First-principles data

Cd5SSeTe3 in R3m by Stillinger-Weber (force field) -> unit-cell volume (hexagonal axes) 921.7 Å³, number of formula units Z 3
Ca₃RhZn₈ in R3m, no. 160 by r2SCAN -> unit-cell volume (hexagonal axes, Z = 3) 629.6 Å³, volume per atom 17.49 Å³
LaBO₃ in R-3c, no. 167 by PBE -> unit-cell volume (hexagonal axes) 426.6 Å³, number of atoms in the cell 30, volume per atom 14.22 Å³
Al2GeO in I-42d by SevenNet-l3i5 (machine-learned potential) -> unit-cell volume (Z = 4) 223.9 Å³